Computed values

| Formula | Symmetry | Theory | Remark | Result |
|---|---|---|---|---|
| RuSc2LiO6 | C2/m, monoclinic | PBEsol | - | conventional cell volume (20 atoms) 219.3 Å³; volume per atom 10.97 Å³ |
| Al3GaO6 | R3, rhombohedral | HSE06 | - | volume of the conventional unit cell (hexagonal axes, 30 atoms) 262.2 Å³ |
| Zr2Sb | I4/mmm | HSE06 | - | volume of the unit cell (Z = 4) 268.6 Å³; volume per atom 22.39 Å³ |
| Ni4PtFe | P2/m, monoclinic | PET-OMat-S (machine-learned potential) | - | unit cell volume (6 atoms) 70.95 Å³ |
| Sn3AlSb3 | P-3m1, trigonal | r2SCAN+rVV10 | - | unit cell volume 460.9 Å³; number of formula units Z 2 |
| Pb7Tl3Pd6Cs2 | Pm, monoclinic | r2SCAN+rVV10 | - | cell volume V 477.7 Å³; number of atoms in the cell 18; volume per atom 26.54 Å³ |
| Ni5Ag | Cmmm, orthorhombic | PBEsol | - | unit cell volume (Z = 2) 137.0 Å³ |
| Ga2BaSiTe6 | I222, orthorhombic | r2SCAN+rVV10 | - | unit cell volume (40 atoms) 1403 Å³ |
| Sn4LiKCl10 | I422, tetragonal | SevenNet-l3i5 (machine-learned potential) | - | unit cell volume 902.6 Å³; number of formula units Z 2; volume per atom 28.21 Å³ |
| Hg4NaSbTe3 | P-43m, cubic | r2SCAN+rVV10 | - | cell volume V 292.7 Å³; number of formula units Z 1; volume per atom 32.52 Å³ |
| Fr2AsOCl4F | I4mm, tetragonal | PET-MAD-S 1.6 (machine-learned potential) | - | conventional cell volume (Z = 2) 496.4 Å³; volume per atom 27.58 Å³ |
| MgTi3N4 | Pm-3m | r2SCAN | - | volume of the unit cell 75.68 Å³; number of formula units Z 1; volume per atom 9.460 Å³ |
| Sc4Si3Se | Cmcm | r2SCAN | - | conventional cell volume (32 atoms) 596.2 Å³ |
| SbSeCl | P63mc, hexagonal | r2SCAN+D3(BJ) | - | conventional cell volume (Z = 2) 167.8 Å³; volume per atom 27.97 Å³ |
| GeSi4 | C2/m | Tersoff (force field) | - | volume of the unit cell 410.3 Å³; number of atoms in the cell 20 |
| AlInYN3 | I4mm, tetragonal | PET-OMat-S (machine-learned potential) | - | unit cell volume 148.9 Å³; number of formula units Z 2 |
| CsLiMoO4 (cesium lithium molybdate) | I-4, tetragonal | PBE | - | unit cell volume 298.2 Å³; number of formula units Z 2; volume per atom 21.30 Å³ |
| ZrSi2N4 | P21/m | GFN1-xTB (tight binding) | - | conventional cell volume (Z = 2) 179.9 Å³; volume per atom 12.85 Å³ |
| Co3Ru2Mn | C2/m, monoclinic | MACE-MPA-0 (machine-learned potential) | - | cell volume 146.9 Å³; number of formula units Z 2 |
| Au2Sb | Fd-3m, cubic | PBEsol | - | unit-cell volume 484.3 Å³; number of atoms in the cell 24 |
| Ga5P4Sb | I-4m2, tetragonal | LC-ωPBE | - | cell volume V 417.1 Å³; number of atoms in the cell 20; volume per atom 20.85 Å³ |
| Heusler GaCu2Sc | - | BEEF-vdW | - | unit cell volume (Z = 4) 241.4 Å³ |
| SnZnZrMg | Pmmm, orthorhombic | r2SCAN | - | volume of the unit cell 78.24 Å³; number of formula units Z 1; volume per atom 19.56 Å³ |
| Cu2Sr2Li | Cmmm, orthorhombic | r2SCAN | - | cell volume V (Z = 2) 281.9 Å³; volume per atom 28.19 Å³ |
| Sc6Co3NiZn2 | I4mm | r2SCAN | doubtful | unit cell volume (24 atoms) 399.0 Å³ |
| TlInCl6 | R-3, rhombohedral | SOGGA11 | - | unit-cell volume (hexagonal axes, Z = 3) 736.4 Å³ |
| InTaO4 (indium tantalate) | P1, triclinic | PET-MAD-S 1.6+D3(BJ) (machine-learned potential) | - | conventional cell volume (24 atoms) 288.0 Å³ |
| rock-salt tin telluride | Fm-3m, cubic | PBE | - | cell volume V 263.3 Å³; number of formula units Z 4 |
| Pd3IrY2 | R-3m, rhombohedral | PET-MAD-S 1.6 (machine-learned potential) | - | volume of the conventional unit cell (hexagonal axes, Z = 3) 330.3 Å³; volume per atom 18.35 Å³ |
| AuYCs2Cl6 | Fm-3m, cubic | PBE | - | cell volume V (40 atoms) 1274 Å³ |
| Tl3BrCl2 | P-3m1 | r2SCAN+rVV10 | - | unit cell volume (Z = 1) 171.0 Å³ |
| Ge4SSe3 | P4/mmm, tetragonal | r2SCAN | - | unit cell volume 171.5 Å³; number of formula units Z 1 |